Computed values

[optB88-vdW] InLuN3Sc (I4mm) (remark: doubtful: it includes the strain energy of another functional's geometry): formation energy = -1.37 eV/atom
[r2SCAN] Li3MgO5Ta (Cm): formation energy = -2.75 eV/atom
[PBEsol] ordered Sc0.6Ga0.4N (C2/m): static dielectric constant = 117.3
[SevenNet-0 (machine-learned potential)] K2O6BrCl (R3m): volume = 18.6 Å³/atom
[r²SCAN+rVV10, from the optical spectrum] HfTe2Se (P21/m): plasma energy of the free electrons = 2.18 eV
[optB86b-vdW] HTe4Zr5 (I4/m): density = 7.19 g/cm³, energy above competing phases = 11 meV/atom, states at Fermi level = 0.38 per eV per atom
[r2SCAN] HgMgNa2Sb2 (P-4m2): volume = 27.8 Å³/atom
[MACE-MPA-0 (machine-learned potential)] HgS3Zr (R-3c), (11-20)-oriented surface, thickness t = 13.2 Å: surface energy = 0.25 J/m2
[r²SCAN+rVV10] Cl4F3Pb2Tl (C2/m): density = 5.48 g/cm³, energy above competing phases = 101 meV/atom, cohesive energy = 3.33 eV/atom
[r²SCAN+rVV10] VPO4·H2O (C2/c): density = 3.17 g/cm³, energy above competing phases = -27 meV/atom, cohesive energy = 5.16 eV/atom
[MACE-MPA-0 (machine-learned potential)] As2BGa (P-4m2), biaxial ε∥ = -2.4%, (001) plane: volume = 18.0 Å³/atom
[r2SCAN] B4ThV (Cmmm): formation energy = -0.71 eV/atom